Computed values

[r2SCAN] Ba3In4Sn4 [Immm]: tin 5s occupation number per atom = 1.5, occupied Sn 5s band center relative to the Fermi level = -7.11 eV, tin 5p occupation number per atom = 3.1, occupied Sn 5p band center relative to the Fermi level = -2.32 eV
[r2SCAN+rVV10 with HSE06 band edges] SrSi6N8(100) [Imm2]/MgSb2O6(100) [P4_2/mnm] stack: Ev(SrSi6N8) - Ev(MgSb2O6) = 1.70 eV, Ec(SrSi6N8) - Ec(MgSb2O6) = 2.87 eV
[r2SCAN] Y3RhPt2In2Sn [Amm2]: unscreened free-electron (Drude) plasma energy = 3.62 eV, unscreened plasma energy (minimum over polarisation directions) = 2.82 eV, lowest-energy plasmon = 13.75 eV, solar absorptance αs (opaque) = 49 %, luminous transmittance T_lum for a 10 nm thin film = 24 %, hyperbolic spectral bandwidth Δ(ħω) = 0.00 eV
[r2SCAN] monoclinic Ca2Nb3O8 [C2/m]: net magnetic moment μ = 0.0 μB/atom
[r2SCAN] orthorhombic Ti3IrO [Cmcm]: bulk modulus K = 207 GPa
[CAM-B3LYP] rhombohedral SbNi2GaO6 [R3]: theoretical electronic band gap = 6.4 eV
[r2SCAN] monoclinic Cu2MoBr6 [C2/m]: paramagnetic Curie temperature θp = -20 K
[EAM (force field)] PtTi4Al5 [P4/m] (remark: doubtful: it relaxed to a cell whose proportions differ from the given one's by over 8%): average volume per atom = 17 Å^3/atom
[PBEsol+DMFT at 600 K with a fixed double counting, paramagnetic] tetragonal CaFeNiP2 [I-4m2], double counting: fixed, bands: pbesol, kelvin: 600: paramagnetic DMFT band gap = 0.0 eV, mass renormalisation factor within DMFT = 2.18, coefficient of the T-linear electronic heat capacity per formula unit in DMFT = 26.8 mJ/(mol K²), largest screened local moment along one axis from paramagnetic DMFT = 1.03 Bohr magnetons, largest equal-time local moment along one axis in DMFT = 1.91 Bohr magnetons
[LDA+SOC] Hf2Al [Cmcm]: DOS within ~0.4 eV of EF = 0.855 states/eV per atom
[r2SCAN] Li4SrP2 [R-3m]: average phonon frequency of the Li atoms = 340 1/cm, average phonon frequency of the Sr atoms = 108 1/cm, average phonon frequency of the P atoms = 214 1/cm
[r2SCAN+rVV10] BaLaCuTeS2 [Cmcm]: closest Cu–S contact distance = 2.33 angstrom, closest Cu–Te contact distance = 2.66 angstrom, closest La–S contact distance = 2.89 angstrom, closest Ba–S contact distance = 3.19 angstrom
[r2SCAN] Au–amorphous HfSiO4 interface (remark: a learned potential made the glass): separated-electrode WF = 5.12 eV, rigid work of separation = 0.215 J m⁻²
[r2SCAN] Ba3ScNb2O9 [P-3m1]: average volume per atom = 14 Å^3/atom
[r2SCAN] orthorhombic Ca3Al11 [Immm]: bulk modulus K = 62 GPa
[r2SCAN+rVV10 shifted to the HSE06 gap] orthorhombic Ca2GaSbSe5 [Cmc2_1]: theoretical excess of the optical onset over the energy gap = 0.66 eV, direct-transition absorption onset at α = 10 × 10⁴ cm⁻¹ = 2.49 eV, absorption coefficient at 589 nm from direct transitions = 1.2 per μm, limiting efficiency of a 0.5-micrometre-thick solar cell based on the direct absorption spectrum = 14.6 %
[HSE06] tetragonal Ba3Sn2 [P4_32_12]: theoretical smallest direct gap = 0.94 eV
[r2SCAN] orthorhombic TaV2B4 [Immm]: electric field gradient (EFG) Vzz at tantalum nuclei = 7.60 ×10²¹ V/m², tantalum electric field gradient (EFG) asymmetry parameter = 0.19, modulus of the tantalum nuclear quadrupole coupling e²Qq/h = 583 MHz, maximum tantalum nuclear quadrupole resonance (NQR) frequency = 124 MHz, electric field gradient (EFG) Vzz at vanadium nuclei = -1.83 ×10²¹ V/m², vanadium electric field gradient (EFG) asymmetry parameter = 0.39
[r2SCAN+U] triclinic Zr11VO24 [P1]: dE_g/dP = -12.2 meV/GPa, theoretical band gap volume deformation potential = 2.44 eV, bulk modulus = 200 GPa
[PBEsol] Ag2HgGeSe2Te2 [Fmm2]: bulk modulus K = 50 GPa
[r2SCAN+U] CdCrPuO6 [P-31c]: plutonium 5f occupation number per atom = 4.7, normalized first moment of the occupied Pu 5f projected density of states about the VBM = -2.86 eV, oxygen 2p occupation number per atom = 4.7, normalized first moment of the occupied O 2p projected density of states about the VBM = -3.42 eV
[r2SCAN+D4] monoclinic PtAuSe4 [P2/m]: rigidity modulus = 29 GPa, Young's modulus of elasticity = 71 GPa
[r2SCAN+rVV10] tetragonal Ba4BiSe2 [I4_1/amd]: plasma frequency ωp = 1.11 eV, rms Fermi velocity ⟨v_F²⟩^(1/2) = 2.20 ×10⁵ m/s, figure of merit ρ0λ = 104 ×10⁻¹⁶ Ω m², minimum plasma frequency = 1.10 eV, maximum plasma frequency = 1.12 eV, resistivity scaling figure of merit ρλ for the best axis = 100 ×10⁻¹⁶ Ω m²
[r2SCAN+rVV10 with HSE06 band edges] orthorhombic SrIn2S4 (strontium indium sulfide) [Fddd], strontium-site vacancy (V_{Sr}), 8b site (0.12, 0.12, 0.62), under growth conditions most favorable to the defect (remark: further charges may be stable): defect formation energy of the +2 charge state for EF at the valence band edge = 1.04 eV, defect formation energy of the +1 charge state for EF at the valence band edge = 2.30 eV, defect formation energy of the 0 charge state for EF at the valence band edge = 2.52 eV, defect formation energy of the -2 charge state for EF at the valence band edge = 4.84 eV
[HSE06 + spin-orbit coupling] interface of Ga0.0625Al0.9375As with Ge0.9375Si0.0625 on Ge0.9375Si0.0625(110) (remark: this method failed a lab check: barrier for electrons): Ec(Si0.0625Ge0.9375) - Ec(Al0.9375Ga0.0625As) = -0.013 eV
[r2SCAN+rVV10] BaCuCrTe3 [P21/m], at 300 K: median mean free path of heat-carrying phonons = 27 nm, median speed of heat-carrying phonons = 1.7 km/s, median τph (heat carriers) = 14 ps
[r2SCAN] monoclinic CdBe2F6 [C2/c]: electron effective mass m* = 0.75 m0
[r2SCAN] orthorhombic YMnIr [Imma]: ΔHf = -0.7 eV per atom
[r2SCAN] orthorhombic BaCaAg3 [Cmcm]: hyperbolic spectral bandwidth Δ(ħω) = 0.00 eV, average imaginary part of the interband relative permittivity (800–2500 nm) = 28
[HSE06] rhombohedral HgZn6S7 [R3m] (remark: doubtful: it includes the strain energy of another functional's geometry): ΔHf = -0.8 eV per atom
[r2SCAN] hexagonal GdScO3 (gadolinium scandate) [P6_3/mmc]: C11 = 256 GPa, C12 = 130 GPa, C13 = 114 GPa, C33 = 229 GPa, C44 = 86.8 GPa
[r2SCAN] triclinic Tb2Cu(SO4)2(TeO3)2 [P-1]: electron effective mass for density of states calculations = 19 m0, NC (300 K) = 2.1e+21 cm^-3, CB1–CB2 separation within the CBM spin channel = 2.10 eV, m*_DOS,h = 18 m0, NV (300 K) = 1.9e+21 cm^-3, energy separation to the next valence band of the same spin = 0.28 eV